DFT results

## Sc₄Fe₃Pd in Cmmm, #65, cell parameters taken from Sc₄Ru₃Pd
r2SCAN results
calculated band-gap energy: 0.00 eV